First-principles data

[r2SCAN with HSE06 band edges] BaSrO₂ (R3̄m), missing Sr atom (VSr) (remark: further charges may be stable): (-/2-) CTL above the VBM = 1.04 eV, (-/2-) CTL below the CBM = 2.96 eV
[PBEsol] MgCd₂Be₂Te₅ (I4̄m2), strained +3.38% in shear between [001] and [110]: minimum optical phonon frequency ω_min at the Γ point (imaginary modes negative) = 29.36 cm-1, average ε_∞ = 7.674, long-wavelength index of refraction (isotropic average) = 2.770
[r2SCAN] Sr₂Pd₄Si₃ (Cmce): enthalpy of formation = -0.66 eV/atom
[r2SCAN+rVV10] cobalt(II) telluride (CoTe) (P6₃/mmc), (101̄1)-oriented surface: E_vac − E_F = 4.91 eV
[r2SCAN+rVV10] BaSnS₃ (Pnma): volume = 24.5 Å³/atom
[Meep, on r2SCAN] Fe₄GeAs₃ (Pm): wire-grid PER at 248 nm = 33.5 dB, WGP transmission T (λ = 248 nm) = 47 %
[r2SCAN+U+rVV10] Rb₂TlMoCl₆ (P2₁/m): magnetic moment per atom = 0.00 μB/atom
[r2SCAN] Li₃CmSe₃ (R3̄): avg. Bader charge (Li) = 0.88 e, average Bader charge of Cm = 1.78 e, avg. Bader charge (Se) = -1.47 e
[PBEsol] Ba₃Al₂Ge₄ (C2/m): minimum interatomic distance = 2.555 Å
[r2SCAN+rVV10] CsBSe₂ (C2/c): E above hull = 21 meV/atom, cohesive energy per atom = 3.91 eV/atom, crystallographic density D_x = 4.39 g/cm3
[r2SCAN+rVV10] Fm-3m AgCl(110) on Pnma GdScO3(100): separation work = 1.26 J/m^2, shortest interatomic distance across the interface = 2.12 Å, interfacial dipole energy = 0.354 eV
[HSE06] NiI₃ (C2/m): calculated band gap E_g = 0.00 eV
[r2SCAN+rVV10 shifted to the HSE06 gap] SmPoCl (P4/nmm): real part of the refractive index at 589 nm with the electric field perpendicular to c = 3.86, refractive index at 589 nm for light polarized along c = 3.29
[r2SCAN+rVV10] K₄Sr₂SiP₄ (Cc): n-type DOS effective mass = 0.36 m_0, N_c at 300 K = 5.4e+18 cm⁻³, gap to the next-higher conduction band = 1.01 eV, effective mass of holes = 3.7 m_0, valence band DOS mass = 3.0 m_0, valence-band effective DOS at 300 K = 1.3e+20 cm⁻³
[r2SCAN] Zr3Pt2CuAl3 (P-62m): N(E_F) = 0.50 per eV per atom
[r2SCAN] FeB-type lanthanum monosilicide(101): E_vac − E_F = 2.51 eV